DFT results

Q: What does HSE03 give for Co2NZn2 (space group P4/mmm, no. 123) (remark: other calculations of this phase find no net moment)?
A: The net moment per formula unit is 2.06 μB.

Task: estimate the HSE06 result for CaNi2O3 (space group Immm, no. 71) (remark: another spin order may be lower).
Answer: total magnetic moment per formula unit 4.00 μB

Task: estimate the r2SCAN result for Bi4Sc5Se (space group C2/m, no. 12).
Answer: net moment m per formula unit 0.00 μ_B

Task: estimate the r2SCAN result for Ge6Y5 (space group Cmmm, no. 65).
Answer: net moment per formula unit 0.00 μB

Task: estimate the r2SCAN+U result for F4MnRa (space group Cmc21, no. 36).
Answer: total magnetic moment 0.00 μB/formula unit

Q: What does rVV10 give for MnGeTe4 (space group C2/m) (remark: another spin order may be lower)?
A: The magnetic moment is 2.31 μB per formula unit.

Task: estimate the r2SCAN+rVV10 result for NiSeTe (space group P3m1, no. 156).
Answer: magnetic moment 0.00 μB/formula unit

Task: estimate the r2SCAN result for CuMn3O8Y (space group P3m1, no. 156) (remark: another spin order may be lower).
Answer: total magnetization 9.00 μB per formula unit

Q: What does r2SCAN give for AlCoIrTa (space group R3m, no. 160)?
A: The total spin moment per formula unit is 0.00 μB.

Task: estimate the PBEsol+SOC result for Ni7Pb (space group P-6m2, no. 187) (remark: another spin order may be lower).
Answer: total spin moment per formula unit 2.39 μB

Q: What does r2SCAN+U give for Ba3Mo2O9 (space group R-3c)?
A: The magnetic moment is 0.00 μB/formula unit.

Q: What does r2SCAN+rVV10 give for As2Mg3 (space group Ia-3, no. 206)?
A: The net moment m per formula unit is 0.00 μ_B.